BaThBr6 [Pmma], at 300 K by r²SCAN+rVV10 → phononic part of the thermal conductivity for heat flow along the crystallographic a axis 1.3 W/(m·K)
vertical Bi2Te2Se/GeI2 heterostructure of monolayers by r²SCAN+rVV10 → E_b 11.5 meV/Å², separation between the two sheets 3.74 Å, interface dipole 0.0616 eV
KSe (dipotassium diselenide) [P-6m2] by MN15-L → computed minimum direct band gap 1.645 eV
Ir5Ni [Cmmm] by r²SCAN → electronic density of states near the Fermi level (within about 0.2 eV) 1.241 states/eV per atom
La3Ti2Ge4N11 [P4bm] by r²SCAN → bulk elastic modulus 114 GPa
MgAgAuAl [F-43m] by r²SCAN → D(E_F) with spin-orbit interaction 0.22 per eV per atom
BaCu2GeS4 [P3121], Co dopant on a Cu site by HSE → (0/1+) donor level above the valence band 1.01 eV, (0/1+) donor level below the conduction band 1.38 eV
Cr2AlC(0001)/Ga2Te5(121) by r²SCAN+rVV10 → minimum distance across the interface d_min 2.49 Å, interface dipole -0.35 eV
ordered AlAs0.6Sb0.4 [Imm2], +3% biaxial strain in the (001) plane, other dimensions held by r²SCAN → computed energy gap 1.19 eV
RbCrP2S7 [C2] by r²SCAN shifted to the HSE06 gap → RI (long-wavelength limit) 2.22, ε_∞ 4.92, refractive index n (λ = 589 nm) 2.33, birefringence Δn at long wavelengths 0.186, birefringence at a wavelength of 589 nm 0.239, constringence 13
MoPd7 [I4/mmm], -1.5% biaxial strain in the (100) plane by r²SCAN → electronic density of states near the Fermi level (within about 0.2 eV) 0.836 states/eV per atom, energy relative to the unstrained structure 5.407 meV/atom, mean biaxial stress (tension positive) -3.967 GPa
HfNiIrAl [F-43m] by r²SCAN → interband absorption onset energy 0.34 eV, solar-weighted absorptance of an optically thick sample 49 %, daylight transmission at 10 nm thickness 35 %, ⟨ε_2^inter⟩ (800–2500 nm) 53